First-principles data

When monoclinic Pb2PtI6 (P21/c, monoclinic) is calculated with DFT-r2SCAN, the conventional cell volume is 748.1 Å³ and the number of formula units Z is 2.

When hexagonal Tc7Ni (P-6m2, hexagonal) is calculated with DFT-r2SCAN, the volume of the conventional unit cell is 109.9 Å³ and the number of atoms in the cell is 8.

When rhombohedral GaAl4As5 (R3m, rhombohedral) is calculated with r2SCAN+rVV10, the volume of the unit cell (hexagonal axes, 30 atoms) is 680.4 Å³.

When monoclinic Ta2VN5 (P21/c, monoclinic) is calculated with r2SCAN+rVV10, the cell volume (Z = 4) is 386.9 Å³.

When isoferroplatinum (Pt3Fe) is calculated with EAM (force field) (remark: not the ground state), the conventional cell volume (4 atoms) is 55.68 Å³.

We ran DFT-HSE06 on tetragonal ScAlAs2 (I-42d, tetragonal) and found that its unit cell volume is 409.9 Å³ and its number of atoms in the cell is 16.

We ran r2SCAN+rVV10 on CsTaB2O6 (Cm) and found that its volume of the conventional unit cell is 290.2 Å³ and its number of atoms in the cell is 20.

When hexagonal ThGaGe (P-6m2, hexagonal) is calculated with DFT-PBEsol, the volume of the unit cell (Z = 1) is 64.86 Å³.

We ran r2SCANh on Bi17In6AlO36 (P1) and found that its volume of the unit cell (Z = 1) is 971.4 Å³.

We ran DFT-r2SCAN on tetragonal Zr9In2Sn (P4/mmm, tetragonal) and found that its cell volume is 266.9 Å³ and its number of formula units Z is 1.

When Pb2FeTaO6 (P4/mmm) is calculated with DFT-PBE, the unit-cell volume (10 atoms) is 131.1 Å³.

When GaP is calculated with PET-MAD-S 1.6 (machine-learned potential), the unit cell volume is 161.8 Å³ and the number of atoms in the cell is 8.

We ran r2SCAN+U on Bi2V3(PO4)6 (P1) and found that its cell volume V is 447.6 Å³, its number of formula units Z is 1 and its volume per atom is 12.79 Å³.

We ran DFT-PBE on tetragonal SrSnZr2O6 (P4/mmm, tetragonal) and found that its conventional cell volume is 146.0 Å³, its number of atoms in the cell is 10 and its volume per atom is 14.60 Å³.

When rhombohedral NbSn3S8 (R-3m, rhombohedral) is calculated with DFT-PBE, the unit cell volume (hexagonal axes) is 871.3 Å³ and the number of atoms in the cell is 36.

When BaSnS2 (P21/c) is calculated with DFT-PBE, the unit-cell volume is 485.2 Å³ and the number of atoms in the cell is 16.